We ran r²SCAN+U on C$_2$K$_2$NiO$_6$ (R$\bar{3}$m, rhombohedral) and found that its shortest C–O bond length is 1.29 Å, its shortest Ni–O bond length is 2.09 Å and its shortest K–O bond length is 2.72 Å.

We ran r2SCAN on CoGa (P2$_1$, monoclinic) and found that its shortest Co–Ga bond length is 2.36 Å.

When CaIn$_6$Pt$_4$ (I$\bar{4}$2m, tetragonal) is calculated with r2SCAN, the shortest Pt–In bond length is 2.64 Å and the shortest Ca–Pt bond length is 3.26 Å.

When KZnPuO5 (C2/c) is calculated with r2SCAN, the shortest Pu–O bond length is 1.95 Å, the shortest Zn–O bond length is 1.95 Å and the shortest K–O bond length is 2.58 Å.

When Ba12Ag6N (R-3) is calculated with r2SCAN, the shortest Ba–N bond length is 2.81 Å and the shortest Ba–Ag bond length is 3.25 Å.

We ran r²SCAN+rVV10 on C$_2$H$_{12}$Cl$_6$N$_6$Sn (C2/c, monoclinic) and found that its shortest N–H bond length is 1.01 Å, its shortest C–N bond length is 1.33 Å, its shortest H–Cl bond length is 2.38 Å and its shortest Sn–Cl bond length is 2.45 Å.

We ran r²SCAN+rVV10 on TlAgS3 (Pnma) and found that its shortest S–S bond length is 2.08 Å, its shortest Ag–S bond length is 2.40 Å and its shortest Tl–S bond length is 3.12 Å.

We ran r2SCAN on F$_3$KO$_2$W (Imma, orthorhombic) and found that its shortest W–O bond length is 1.72 Å, its shortest W–F bond length is 1.91 Å and its shortest K–O bond length is 2.67 Å.